Simulation summary

ZrPt [Cmcm]; r2SCAN; ρλ along the worst axis: 22.8 ×10⁻¹⁶ Ω m²
ErAgSn [P-62m]; r2SCAN; ρλ along the worst axis: 107 ×10⁻¹⁶ Ω m²
ErCuSn [P63/mmc]; r2SCAN; ρλ along the worst axis: 40.5 ×10⁻¹⁶ Ω m²
Mg2TiRh4In [P4/mmm]; r2SCAN; ρλ along the worst axis: 22.3 ×10⁻¹⁶ Ω m²
VNiPd2As2 [Pmc21]; r2SCAN; ρλ along the worst axis: 49.9 ×10⁻¹⁶ Ω m²
TiV5Ir2 [P-4m2]; r2SCAN; ρλ along the worst axis: 14.1 ×10⁻¹⁶ Ω m²
Ta8VGa2 [C2/m]; r2SCAN; ρλ along the worst axis: 20.6 ×10⁻¹⁶ Ω m²
VCo5Ni6 [Immm]; r2SCAN; ρλ along the worst axis: 14.6 ×10⁻¹⁶ Ω m²; transport spin polarisation: 18 %
Ti4FeN2 [Cmcm]; r2SCAN; ρλ along the worst axis: 23.9 ×10⁻¹⁶ Ω m²
Hf2TaZn [P4/mmm]; r2SCAN; ρλ along the worst axis: 27.9 ×10⁻¹⁶ Ω m²
Y2RhAs2 [P63/mmc]; r2SCAN; ρλ along the worst axis: 436 ×10⁻¹⁶ Ω m²
CuZn4Ga [I4/mcm]; r2SCAN; ρλ along the worst axis: 12.8 ×10⁻¹⁶ Ω m²